AlAuMnRu in No. 216; AM05; lowest ω_opt(Γ) (< 0 if imaginary): 141.3 1/cm
AlOSc3 in No. 221; MACE-MPA-0 (machine-learned potential); lowest ω_opt(Γ) (< 0 if imaginary): 147.6 1/cm
AsAuBa2 in No. 166; PBEsol; lowest ω_opt(Γ) (< 0 if imaginary): 57.40 1/cm
FLaO in No. 129, same cell size and shape as PrOF; r²SCAN; lowest ω_opt(Γ) (< 0 if imaginary): 108.4 1/cm
Al2AsIn2P3 in No. 160, +3% biaxial strain parallel to (0001), zero out-of-plane strain; PET-OMAD-S (machine-learned potential); lowest ω_opt(Γ) (< 0 if imaginary): 42.92 1/cm
Mg3Zn3S2Se4 in Cm; PBEsol; lowest ω_opt(Γ) (< 0 if imaginary): 49.77 1/cm; average high-frequency dielectric constant: 5.631; isotropically averaged refractive index n(λ → ∞): 2.373
CdSeSn in No. 156; HSE06; lowest ω_opt(Γ) (< 0 if imaginary): 60.66 1/cm
Ge4Sn2S4TeSe in Cm; PET-MAD-S 1.6 (machine-learned potential) (remark: doubtful: it relaxed to a cell whose proportions differ from the given one's by over 8%); lowest ω_opt(Γ) (< 0 if imaginary): 45.48 1/cm
MnPt5 in No. 65; HSE06; lowest ω_opt(Γ) (< 0 if imaginary): 98.38 1/cm
Au2CdI4 in No. 111; PBEsol; lowest ω_opt(Γ) (< 0 if imaginary): 10.64 1/cm
ZnAlPO in Pca21; PBEsol; lowest ω_opt(Γ) (< 0 if imaginary): 88.62 1/cm; average high-frequency dielectric constant: 7.548; isotropically averaged refractive index n(λ → ∞): 2.747
BaCa3Zn2 in No. 99; HSE06; lowest ω_opt(Γ) (< 0 if imaginary): 42.44 1/cm